Computed values

Ti4Mo3Ni (Pmmm, No. 47) by r2SCAN meta-GGA => reflectance at 450 nm 54 %, reflectance at 550 nm 56 %, reflectance at 633 nm 60 %, reflectance at 650 nm 61 %
Mg3GaSn2 (C2/c, No. 15) by r2SCAN meta-GGA => free-carrier plasma energy without interband screening 6.53 eV, lowest principal unscreened plasma frequency 5.59 eV, position of the lowest plasmon resonance 12.96 eV, localised surface plasmon Q factor (−ε1/ε2) for 633 nm light 0.65, total solar absorptance of an opaque surface 22 %, T_vis of a 10 nm film 11 %
MnSnSb (Fddd, No. 70) by r2SCAN meta-GGA => average volume per atom 21.4 Å³/atom
Pd3Au8 (C2/m, No. 12) by r2SCAN meta-GGA => stiffness coefficient c44 51.4 GPa, stiffness coefficient c55 31.1 GPa, stiffness coefficient c66 46.7 GPa, stiffness coefficient c15 -14.7 GPa, stiffness coefficient c25 0.0 GPa, stiffness coefficient c35 12.7 GPa
Nb2Co2GaSb (I-42d, No. 122), calculated at 300 K by r2SCAN meta-GGA => intragrain lattice thermal conductivity along a for a grain size of 100 nm 12 W/m-K, lattice thermal conductivity along the b axis within a single 100 nm grain 12 W/m-K, phonon thermal conductivity in the c direction inside one 100 nm grain 10 W/m-K
Zr3Pd4Zn2 (C2/m, No. 12) by r2SCAN meta-GGA => free-carrier plasma energy without interband screening 2.96 eV, lowest principal unscreened plasma frequency 2.85 eV, position of the lowest plasmon resonance 12.46 eV, localised surface plasmon Q factor (−ε1/ε2) for 633 nm light 0.14, total solar absorptance of an opaque surface 44 %, T_vis of a 10 nm film 32 %
Cu3Au-type HfIr3 (100)/fcc cobalt (100) interface by r2SCAN+rVV10 => work of separation (WoS) 4.97 J m-2, shortest film–substrate distance 2.44 angstrom, work function difference (HfIr3 minus Co) 0.67 eV
CaBiO2I (Cmcm, No. 63) by r2SCAN shifted to the HSE06 gap => energy at which direct absorption first reaches 1 per micrometre 4.41 eV, calculated blueshift of the absorption onset from the bandgap 0.63 eV, energy at which direct absorption first reaches 10 per micrometre 4.78 eV, optical absorption coefficient for vertical transitions at a wavelength of 589 nm 0.00 per μm, maximum theoretical PV efficiency for a 0.5-micrometer-thick absorber (direct absorption only) 0.0 %
La3MgAlS7 (P63, No. 173) by r2SCAN meta-GGA => peak center of the strongest Raman line 140 cm⁻¹, percent of the area under the Raman spectrum due to the strongest band 16, absolute Raman scattering efficiency of the strongest line 190 ×10⁻⁹ per cm per sr, summed Raman efficiency ΣS_i (all peaks) 1200 ×10⁻⁹ per cm per sr, average high-frequency dielectric constant ε∞ 5.99
BeZnTe2 (P3m1, No. 156), (11-20) facet, 6.2 Å thin film by HSE06 hybrid DFT => surface electron affinity 3.50 eV
LiScTaCoCu2Al3 (Pm), +0.8% biaxial strain in the (001) plane by r2SCAN meta-GGA => cell parameter a 6.287 angstrom, b-axis lattice constant 3.870 angstrom, c-axis lattice parameter 6.314 angstrom, crystal density 6.088 g/cm3, mean nearest-neighbour distance 2.479 angstrom, smallest first-neighbour distance of lithium 2.650 angstrom
FrCsAgAlCl6 (F-43m) by r2SCAN meta-GGA => CBM effective mass 0.34 m0
CsPbInBr6 (P312, No. 149) by DD-PBE0 => calculated band gap Eg 4.59 eV
HfCr3Al2C2 (P3m1, No. 156) by DFT (PBEsol) => heat of formation -0.28 eV atom⁻¹
BaMo2H8 (Cm, No. 8) by HSE06 hybrid DFT => calculated band gap Eg 0.35 eV
LaNpN2Te (Cmcm, No. 63) by HSE06 hybrid DFT => calculated band gap Eg 1.02 eV